Simulation summary

triclinic iron molybdenum sulfide (FeMo3S4) (space group P-1, no. 2) by r2SCAN meta-GGA → shear modulus μ 46.4 GPa, modulus of elasticity 120 GPa, Poisson ratio (ν) 0.29, calculated density 5.77 g/cm3, bulk modulus B 85.5 GPa, elastic anisotropy index Aᵁ 2.6
monoclinic KSn2I4Br (space group P2_1/c, no. 14) by r2SCAN meta-GGA → shear modulus μ 5 GPa, modulus of elasticity 13 GPa
triclinic copper tungstate (space group P-1, no. 2) by r2SCAN meta-GGA → shear modulus μ 57.1 GPa, modulus of elasticity 148 GPa, Poisson ratio (ν) 0.29, calculated density 7.74 g/cm3, bulk modulus B 86.8 GPa, elastic anisotropy index Aᵁ 2.3 [expt.: density = 7.5 g/cm³ (298 K), bulk modulus = 139 GPa]
cubic ordered Hg0.25Zn0.75Se (space group P-43m, no. 215) by r2SCAN+rVV10 → shear modulus μ 23 GPa, modulus of elasticity 62 GPa
trigonal ordered Sr0.25Ca0.75Cu (space group P3m1, no. 156) by r2SCAN+rVV10 → shear modulus μ 13.3 GPa, modulus of elasticity 34.7 GPa, Poisson ratio (ν) 0.31, calculated density 3.52 g/cm3, bulk modulus B 28.6 GPa, elastic anisotropy index Aᵁ 0.76
rhombohedral Cd2AlSbSe2 (space group R3m, no. 160) by r2SCAN+rVV10 → shear modulus μ 20 GPa, modulus of elasticity 52 GPa
Mg4NiPd (space group P4/mmm) by r2SCAN meta-GGA → shear modulus μ 35.5 GPa, modulus of elasticity 90.0 GPa, Poisson ratio (ν) 0.27, calculated density 4.24 g/cm3, bulk modulus B 61.2 GPa, elastic anisotropy index Aᵁ 2.4
orthorhombic Cs2K5Au3 intermetallic (space group Cmc2_1, no. 36) by r2SCAN meta-GGA → shear modulus μ 3 GPa, modulus of elasticity 8 GPa
monoclinic yttrium ruthenium germanide (Y2Ru2Ge) (space group C2/c, no. 15) by r2SCAN meta-GGA → shear modulus μ 38.8 GPa, modulus of elasticity 105 GPa, Poisson ratio (ν) 0.35, calculated density 7.49 g/cm3, bulk modulus B 115 GPa, elastic anisotropy index Aᵁ 0.78
rhombohedral DyOF (dysprosium oxyfluoride) (space group R-3m, no. 166) by r2SCAN meta-GGA → shear modulus μ 73.0 GPa, modulus of elasticity 189 GPa, Poisson ratio (ν) 0.30, calculated density 8.40 g/cm3, bulk modulus B 154 GPa, elastic anisotropy index Aᵁ 0.51 [expt.: DyOF (phase not stated): density = 8.18 g/cm³]
triclinic Ba2CeYTi2N6 (space group P-1, no. 2) by r2SCAN meta-GGA → shear modulus μ 46 GPa, modulus of elasticity 118 GPa
orthorhombic cerium vanadium oxide (CeV2O5) (space group Cmcm, no. 63) by r2SCAN meta-GGA → shear modulus μ 74 GPa, modulus of elasticity 191 GPa
ThRu3B2 (space group P6/mmm) by r2SCAN meta-GGA → shear modulus μ 110 GPa, modulus of elasticity 286 GPa
Ti4VSiB2 (space group I4/mcm) by r2SCAN meta-GGA → shear modulus μ 100 GPa, modulus of elasticity 250 GPa
Ca3Zn3Te2O12 (space group Ia-3d) by r2SCAN meta-GGA → shear modulus μ 62.1 GPa, modulus of elasticity 159 GPa, Poisson ratio (ν) 0.28, calculated density 5.10 g/cm3, bulk modulus B 120 GPa, elastic anisotropy index Aᵁ 0.00
monoclinic yttrium magnesium sulfide (Y3Mg4S8) (space group C2/m, no. 12) by r2SCAN meta-GGA → shear modulus μ 46.5 GPa, modulus of elasticity 116 GPa, Poisson ratio (ν) 0.25, calculated density 3.30 g/cm3, bulk modulus B 76.7 GPa, elastic anisotropy index Aᵁ 0.35